Simulation summary

Calculations on the (10-10) surface of PtB (P-3m1) (15.9 Å film) with GGA-PBEsol yield a DOS near EF (about ±0.2 eV) of 0.185 states/eV per atom.

Calculations on Zr2GaSb3 (zirconium gallium antimonide) (No. 115) with r2SCAN-L yield a DOS near EF (about ±0.2 eV) of 0.362 states/eV per atom.

With HSE, we obtain for Sc3GeSe2 (Immm) a DOS near EF (about ±0.2 eV) of 0.254 states/eV per atom, a GH of 57.66 GPa, a VRH-averaged elastic modulus E of 141.2 GPa, a Voigt-Reuss-Hill Poisson ratio ν_VRH of 0.224, a longitudinal acoustic velocity (polycrystalline average) of 5.732 km/s and a S-wave velocity of the polycrystalline material of 3.419 km/s.

Calculations on the Au-Pd-Sn compound AuPd2Sn2 (No. 51) with GGA-PBEsol yield a DOS near EF (about ±0.2 eV) of 0.389 states/eV per atom.

With r²SCAN, we obtain for B1 cadmium selenide a DOS near EF (about ±0.2 eV) of 0.174 states/eV per atom and a ⟨vF⟩ of 3.139 10⁵ m/s.

Calculations on Al5N2As3 (No. 160) (lattice parameters set to Al5N2P3 values) with HSEsol yield a DOS near EF (about ±0.2 eV) of 0.034 states/eV per atom.

With r²SCAN, we obtain for Rb2PdF5 (rubidium palladium fluoride) (No. 123) ((100) plane strained biaxially by +2.4%) a DOS near EF (about ±0.2 eV) of 0.073 states/eV per atom, an E_strain of 5.444 meV per atom and a mean in-plane stress σ∥ (positive = tensile) of 1.780 GPa.

With r²SCAN, we obtain for Zn2SnSSe2 (Imm2) a DOS near EF (about ±0.2 eV) of 0.178 states/eV per atom.